monoclinic Fe2OCl4 in C2/m was studied in r2SCAN+rVV10, where its magnetic moment equals 0.00 μB/formula unit.